First-principles data

| compound | space group | theory | result |
|---|---|---|---|
| InAl4AsSb4 | R3m | r²SCAN | unit cell volume (hexagonal axes) 875.3 Å³; number of formula units Z 3 |
| In2Ge2S3 | R3m | r2SCAN+rVV10 | volume of the conventional unit cell (hexagonal axes) 497.5 Å³; number of atoms in the cell 21 |